- CuAgBiF8 (Cm), -2.25% uniaxial strain along [100]: r2SCAN longest center-to-vertex distance in the F coordination polyhedron 2.288 Å